Computed values

[PET-OMat-S (machine-learned potential)] La5Sn3 in P63/mcm: cell volume V (Z = 2) = 549.1 Å³
[PET-MAD-S 1.6 (machine-learned potential)] KBiTe2 in R3m: cell volume V (hexagonal axes, Z = 3) = 449.3 Å³
[PET-MAD-S 1.6 (machine-learned potential)] BaHgZn2 in R3m: cell volume V (hexagonal axes) = 320.3 Å³, number of atoms in the cell = 12
[LDA] half-Heusler TiPtSn in F-43m: cell volume V = 227.0 Å³, number of formula units Z = 4